Calculated properties

[r²SCAN] tetragonal AlNa3F6 (space group #139), under 20 GPa (remark: doubtful): harmonic average of the effective mass of holes over crystal directions = 4.740 m0
[r²SCAN+rVV10] monoclinic Ba3Se4I2 (space group #15): bulk modulus = 31 GPa
[r²SCAN] Y4N2Se2S (space group C2/m): sulfur 3p occupation number per atom = 4.8, barycentre of the filled part of the S 3p band referenced to the valence band edge Ev = -3.00 eV
[HSE06 + spin-orbit coupling] Gd2S3-type Y2O3 (space group #62), negative charge carriers (e⁻): thermopower S with 1e+18 carriers/cm³ at 300 K = -438 μV K⁻¹, thermopower S with 1e+19 carriers/cm³ at 300 K = -246 μV K⁻¹, thermopower S with 1e+20 carriers/cm³ at 300 K = -89 μV K⁻¹, thermopower S with 1e+21 carriers/cm³ at 300 K = -20 μV K⁻¹
[r²SCAN] tetragonal ZnSi3C2N2 (001) (space group #115): surface energy σ = 2.46 J/m²
[r²SCAN+rVV10] monoclinic NbTlCsBr6 (space group #15): formation energy relative to the convex hull = 98 meV/atom, energy of cohesion = 3.31 eV/atom, density = 4.50 g/cm³, formation energy E_f calculated with spin–orbit coupling (SOC) = -1.197 eV/atom
[r²SCAN+D4] triclinic ZnSb4N6H18S7 (space group #2): density = 2.92 g/cm³, energy relative to competing phases = -13 meV/atom
[GGA-PBEsol] orthorhombic MoIrRuNb (space group #47), lattice fixed to that of NbRuIrCo: DOS near EF (about ±0.2 eV) = 0.895 states/eV per atom, average vF = 6.082 10⁵ m/s
[r²SCAN] trigonal RhRbIO6 (space group #149): absolute local spin moment on Rh including SOC = 0.49 μ_B, total spin magnetic moment with spin-orbit coupling = 1.00 μB per formula unit
[r²SCAN] MgB2O(OH)6 (space group P42/n): C16 = -0.9 GPa
[r²SCAN with HSE06 band edges] monoclinic B4C (space group #8), Si-on-C substitution (Si_C), 2a site at x = 0.2, y = 0, z = 0.99, growth conditions giving the lowest defect formation energy: defect formation energy E^f for a mid-gap Fermi level = 0.97 eV
[r²SCAN] cubic GaCo4CuSe8 (space group #216): electron DOS effective mass = 1.9 m0, effective density of states in the conduction band at 300 K = 6.4e+19 per cm³, energy difference between the first and second conduction bands = 0.03 eV, hole eff. mass = 2.4 m0, valence-band density-of-states effective mass = 5.1 m0, effective density of states for holes at T = 300 K = 2.9e+20 per cm³